PBEsol+DMFT predicts that tetragonal Ta4Cr (I4/m, no. 87) has an electronic heat capacity coefficient γ of 14.730 mJ/(mol K²). PBEsol+DMFT predicts that orthorhombic TiWC (Pmn21, no. 31) has an electronic heat capacity coefficient γ of 1.263 mJ/(mol K²). r2SCAN gives orthorhombic Ti12ZnSn3 (Pmmm, no. 47) an energy above hull of 22 meV/atom, a cohesive energy of 4.49 eV/atom, a states at Fermi level of 0.80 per eV per atom, an unenhanced Sommerfeld coefficient of 30.2 mJ/(mol K²), a density of 5.87 g/cm³ and a formation energy with spin-orbit coupling of -0.270 eV/atom. r2SCAN predicts that Hf2AlSi3 (Amm2) has an energy above hull of 13 meV/atom, a cohesive energy of 5.61 eV/atom, a states at Fermi level of 0.24 per eV per atom, an unenhanced Sommerfeld coefficient of 3.36 mJ/(mol K²), a density of 7.86 g/cm³ and a formation energy with spin-orbit coupling of -0.561 eV/atom.